DFT results

compound & symmetry & system & theory & cleaving energy [J m-2] \\
\hline
S$_4$Se$_2$Sn$_3$ & C2/m & two-dimensional crystal, 1 layer & r2SCAN+D3(BJ) & 0.28 \\
Ga$_{6}$Te$_{4}$SeS & Cm, No. 8 & two-dimensional (2D) nanosheet, 2-layer & r2SCAN+D4 & 0.24 \\
AgSCO3F3 & R-3 & sheet, 1 layer & r2SCAN+D3(BJ) & 0.11 \\
Hf$_3$S$_4$SeTe & Cm & two-dimensional crystal, 1 layer & r2SCAN+D3(BJ) & 0.31 \\
Bi3Sb3S4Te5 & P1 & sheet, 2 layers & rVV10 & 0.45 \\
In2Ga2Se3Te & Pm & sheet, 2 layers & PET-OMAD-S+D3(BJ) (machine-learned potential) & 0.53 \\
KC2N5H4O6 & P1 & sheet, 2 layers & SevenNet-l3i5+D3(BJ) (machine-learned potential) & 0.49 \\
ordered Hf$_{0.5}$Zr$_{0.5}$SSe & P2$_1$/m & two-dimensional crystal, 1 layer & PET-OMat-S+D3(BJ) (machine-learned potential) & 0.40 \\